DFT results

When ScCu2Zn9 (P6/mmm) is calculated with DFT (r2SCAN), the hyperbolic bandwidth is 0.00 eV and the average interband ε₂ between 800 and 2500 nm is 53. We ran r2SCAN+rVV10 on Sc3CuSi2 (Pnma) and found that its spectral bandwidth of optical hyperbolicity is 0.00 eV, its metric chroma (C*) is 6, its perceptual lightness L* is 77, its a* (+ red, − green) is 0.00, its b* component in CIE L*a*b* color space is 6 and its plasma energy (minimum over polarisation directions) is 1.76 eV.